According to B3LYP, orthorhombic NaScTi15O32 (Pmm2, orthorhombic) has a unit-cell volume of 733.5 Å³ and a number of formula units Z of 1.
According to r2SCAN, tetragonal V5Rh4Pt (P4/mmm, tetragonal) has a unit-cell volume (Z = 1) of 135.8 Å³.
At the PBEsol level, rhombohedral Ag6SbPS6 (R3, rhombohedral) shows a unit-cell volume (hexagonal axes, Z = 3) of 874.6 Å³.
At the SevenNet-0 (machine-learned potential) level, MgLaAlO4 (I4mm) shows a unit-cell volume of 175.3 Å³, a number of formula units Z of 2 and a volume per atom of 12.52 Å³.
At the r2SCAN level, monoclinic Pd3AgAu4 (C2/m, monoclinic) shows a unit-cell volume (16 atoms) of 263.4 Å³.
According to r2SCAN, cubic perovskite BaZrO3 has a unit-cell volume of 74.42 Å³ and a number of atoms in the cell of 5.
According to PBEsol, tetragonal VIr3Al2 (P4/mmm, tetragonal) has a unit-cell volume of 80.52 Å³ and a number of atoms in the cell of 6.
At the SevenNet-0 (machine-learned potential) level, orthorhombic TaW (Cmmm, orthorhombic) shows a unit-cell volume (Z = 2) of 68.45 Å³.
According to PBEsol, Cu4SSeTe2 (P3m1) has a unit-cell volume of 166.9 Å³ and a number of formula units Z of 1.
At the PBEsol level, NbAsP (P2/c) shows a unit-cell volume of 399.8 Å³ and a number of formula units Z of 8.
At the r2SCANh level, Zr3GeO8 (I-42m) shows a unit-cell volume of 261.8 Å³ and a number of atoms in the cell of 24.
At the MACE-MPA-0 (machine-learned potential) level, cubic PtCu3 (Pm-3m, cubic) shows a unit-cell volume of 51.92 Å³ and a number of atoms in the cell of 4.
At the vdW-DF-cx level, CsCl-type ScRu shows a unit-cell volume of 31.88 Å³ and a number of formula units Z of 1.
According to HSE06, YPt2Pd (P4/mmm) has a unit-cell volume (Z = 1) of 68.44 Å³.
At the MACE-MPA-0 (machine-learned potential) level, tetragonal MgSc2Ti (P4/mmm, tetragonal) (remark: doubtful: it relaxed to a cell whose proportions differ from the given one's by over 8%) shows a unit-cell volume of 88.11 Å³ and a number of atoms in the cell of 4.
At the r2SCAN level, orthorhombic PdNi2 (Fmmm, orthorhombic) shows a unit-cell volume (12 atoms) of 145.5 Å³.
At the PBEsol level, hexagonal SrLiSi (P63/mmc, hexagonal) shows a unit-cell volume of 143.6 Å³ and a number of atoms in the cell of 6.
According to r2SCAN+U, orthorhombic NaFePtO4 (Pmc21, orthorhombic) has a unit-cell volume of 301.3 Å³, a number of formula units Z of 4 and a volume per atom of 10.76 Å³.
According to r2SCAN, tetragonal YHf4Zn5 (P4/mmm, tetragonal) has a unit-cell volume of 184.9 Å³, a number of atoms in the cell of 10 and a volume per atom of 18.49 Å³.
According to mBEEF, tetragonal Cs3AuCl2 (I4/mmm, tetragonal) has a unit-cell volume of 558.8 Å³ and a number of formula units Z of 2.
At the AM05 level, cubic Li4HF3 (Pm-3m, cubic) shows a unit-cell volume (8 atoms) of 65.49 Å³.
According to PBEsol, LiMgSb (P63mc) has a unit-cell volume (6 atoms) of 141.4 Å³.
At the r2SCAN+U level, triclinic Tl2CoMnCl6 (P-1, triclinic) shows a unit-cell volume of 243.6 Å³, a number of formula units Z of 1 and a volume per atom of 24.36 Å³.
At the LDA level, tetragonal Sc3Zr (P4/mmm, tetragonal) shows a unit-cell volume (Z = 1) of 88.29 Å³ and a volume per atom of 22.07 Å³.